Computed values

antipolar orthorhombic zirconium(IV) oxide, (001) facet, terminated by O over Zr by r2SCAN -> energy of occupied surface states above the valence band maximum 0.12 eV, directionally averaged tensile surface stress -0.2 N/m
CaIrO3-type diiron trioxide, (001) facet, terminated by a half layer of FeO over O by r2SCAN+U -> energy of occupied surface states above the valence band maximum 0.46 eV, directionally averaged tensile surface stress -2.9 N/m